Computed values

PBE+U run on orthorhombic KNaNiF4 [Fmm2] finished: cell volume V (Z = 4) = 412.8 Å³, volume per atom = 14.74 Å³
PW91 run on rhombohedral Ba2LaRuO6 [R-3] (remark: not the ground state) finished: cell volume V (hexagonal axes) = 480.1 Å³, number of formula units Z = 3
MACE-MPA-0 (machine-learned potential) run on B2 NiGa [Pm-3m] finished: cell volume V (2 atoms) = 24.84 Å³, volume per atom = 12.42 Å³
CHGNet 0.3.0 (machine-learned potential) run on rhombohedral LaSbRu2O6 [R32] finished: cell volume V (hexagonal axes) = 371.2 Å³, number of formula units Z = 3
MS-PBEl run on tetragonal Ta5V [P4/mmm] finished: cell volume V (Z = 1) = 102.2 Å³, volume per atom = 17.03 Å³
PET-OMat-S (machine-learned potential) run on orthorhombic YMnRuGe2 [F222] finished: cell volume V (Z = 4) = 350.8 Å³, volume per atom = 17.54 Å³
GGA-PBEsol run on hexagonal Cd5Zn [P-6m2] finished: cell volume V = 118.9 Å³, number of formula units Z = 1, volume per atom = 19.82 Å³
r²SCAN run on orthorhombic La2ZnO4 [Pnma] finished: cell volume V (28 atoms) = 482.4 Å³
GGA-PBEsol run on tetragonal Mn2IrCo2PdGa2 [P-4m2] finished: cell volume V = 101.4 Å³, number of atoms in the cell = 8
GGA-PBEsol run on trigonal CaLaPd2As2 [P-3m1] finished: cell volume V (Z = 1) = 127.1 Å³
GGA-PBEsol run on Co4NiSi10 [Immm] finished: cell volume V (Z = 2) = 379.3 Å³
r2SCAN+rVV10 run on orthorhombic Al2HfSe5 [Cmcm] finished: cell volume V = 877.4 Å³, number of formula units Z = 4, volume per atom = 27.42 Å³
GGA-PBEsol run on cubic Nb4N [Pm-3m] finished: cell volume V (5 atoms) = 76.70 Å³, volume per atom = 15.34 Å³
r²SCAN run on tetragonal Ba2Sr2RhAu [P-4m2] finished: cell volume V (Z = 1) = 222.3 Å³
r2SCAN+rVV10 run on tetragonal BaSnO2S [P4/mmm] finished: cell volume V = 88.20 Å³, number of formula units Z = 1
HSE06+D3 run on fluorapatite (calcium fluoride phosphate) finished: cell volume V = 509.9 Å³, number of atoms in the cell = 42, volume per atom = 12.14 Å³